## orthorhombic K$_2$Li$_2$SnTe$_4$ (Fmm2)
MACE-MPA-0+D3(BJ) (machine-learned potential) results
conventional cell volume (Z = 4): 1111 Å³
volume per atom: 30.86 Å³

## monoclinic Ga$_3$AlO$_6$ (Cm)
PET-MAD-S 1.6 (machine-learned potential) results
conventional cell volume (20 atoms): 205.3 Å³
volume per atom: 10.26 Å³

## orthorhombic TaVO$_5$ (Pmm2)
PET-MAD-S 1.6 (machine-learned potential) results
conventional cell volume (Z = 2): 181.0 Å³

## trigonal LaLuAl$_2$O$_6$ (P$\bar{3}$m1)
MACE-MPA-0 (machine-learned potential) results
conventional cell volume: 124.8 Å³
number of formula units Z: 1

## rhombohedral CdZnIn$_4$O$_8$ (R3m)
AM05 results
conventional cell volume (hexagonal axes): 569.0 Å³
number of formula units Z: 3

## CrCl3 (R-3c)
MACE-MPA-0 (machine-learned potential) results
conventional cell volume (hexagonal axes, 24 atoms): 499.0 Å³

## tetragonal CuAuSn (I4/mmm)
PBE results
conventional cell volume: 224.7 Å³
number of formula units Z: 4

## cubic ZrNi$_4$Au (F$\bar{4}$3m)
r2SCAN results
conventional cell volume (Z = 4): 311.5 Å³

## rhombohedral Sb (R$\bar{3}$m)
PBEsol results
conventional cell volume (hexagonal axes, 6 atoms): 178.8 Å³

## trigonal SrCo$_3$I$_8$ (P$\bar{3}$m1)
r2SCAN+U results
conventional cell volume (12 atoms): 435.6 Å³
volume per atom: 36.30 Å³

## anorpiment (As2S3) (P-1)
PET-OMAD-S+D3(BJ) (machine-learned potential) results
conventional cell volume: 425.9 Å³
number of formula units Z: 4
volume per atom: 21.29 Å³

## hexagonal CrSe (P6$_3$/mmc)
PBEsol results
conventional cell volume (4 atoms): 68.24 Å³
volume per atom: 17.06 Å³

## tetragonal Ta$_4$Au (I4/m)
HISS results
conventional cell volume (Z = 2): 178.3 Å³
volume per atom: 17.83 Å³

## Li3Nd2Te12Se2 (P-4m2)
vdW-DF3-opt2 results
conventional cell volume (Z = 1): 548.5 Å³

## trigonal Cd$_2$Ti$_4$N$_3$ (P$\bar{3}$m1)
r2SCAN results
conventional cell volume (9 atoms): 114.6 Å³
volume per atom: 12.73 Å³

## cubic MnZn$_3$S$_4$ (Pm$\bar{3}$m)
LDA results
conventional cell volume (Z = 1): 121.7 Å³